r²SCAN gives GaTaZn (space group No. 38) a resistivity × MFP, worst axis of 34.0 ×10⁻¹⁶ Ω m².